r²SCAN predicts that Y2Ni12P7 in P-6 has a colour parameter L* of 73, a CIE a* of 1, a color parameter b* of 6 and a C* value in CIELAB color space of 6.
r²SCAN predicts that rhombohedral Hf₂FeAl₃ in R3̄m, No. 166 has a colour parameter L* of 76, a CIE a* of 0.00, a color parameter b* of 1 and a C* value in CIELAB color space of 1.
r²SCAN predicts that orthorhombic HfTiNb₁₄ in Cmmm, No. 65 has a colour parameter L* of 78, a CIE a* of 3, a color parameter b* of 0.00 and a C* value in CIELAB color space of 3.
r²SCAN gives Ti5As2S in Pbam a colour parameter L* of 79, a CIE a* of -3, a color parameter b* of 4 and a C* value in CIELAB color space of 5.
r²SCAN gives orthorhombic Y₃As₂Se in Immm, No. 71 a colour parameter L* of 59, a CIE a* of 0.00, a color parameter b* of -7 and a C* value in CIELAB color space of 7.
r²SCAN predicts that orthorhombic Ho₂Ni₃Si₅ in Ibam, No. 72 has a colour parameter L* of 75, a CIE a* of 0.00, a color parameter b* of 0.00 and a C* value in CIELAB color space of 0.00.
r2SCAN+U gives Cu3MgFe4O12 in Im-3 a colour parameter L* of 58, a CIE a* of 3, a color parameter b* of -5 and a C* value in CIELAB color space of 6.
r²SCAN gives Y2Ir3Si in R-3m a colour parameter L* of 80, a CIE a* of -2, a color parameter b* of 3 and a C* value in CIELAB color space of 4.
r²SCAN gives tetragonal Pd₁₅Zn₄Bi in P4/mmm, No. 123 a colour parameter L* of 83, a CIE a* of -1, a color parameter b* of 2 and a C* value in CIELAB color space of 2.
r²SCAN gives hexagonal Ti₆RhSb₂ in P6̄2m, No. 189 a colour parameter L* of 77, a CIE a* of 4, a color parameter b* of 2 and a C* value in CIELAB color space of 5.
r²SCAN predicts that monoclinic La₃Pt₄Si₂ in C2/m, No. 12 has a colour parameter L* of 74, a CIE a* of 6, a color parameter b* of 10 and a C* value in CIELAB color space of 12.
r²SCAN gives VRh5Ir6 in Immm a colour parameter L* of 90, a CIE a* of 0.00, a color parameter b* of 1 and a C* value in CIELAB color space of 1.